terbium rhenium boride (Tb2ReB6) (Pbam) by r²SCAN -> electronic DOS at the Fermi energy 0.18 per eV per atom
La5Te5S (C2/m) by r2SCAN+rVV10 -> electronic DOS at the Fermi energy 0.46 per eV per atom
YMnCo3B (P6/mmm) by r²SCAN -> electronic DOS at the Fermi energy 0.61 per eV per atom
intermetallic Ta5W4 (I4/mmm) by r²SCAN -> electronic DOS at the Fermi energy 0.78 per eV per atom